DFT results

According to r2SCAN, NaCl-type lanthanum monoxide (remark: doubtful) has a room-temperature resistivity of 34.3 μΩ-cm. In the lab, LaO (Fm-3m) shows a resistivity of 270 μΩ cm (NaCl type, 300 K).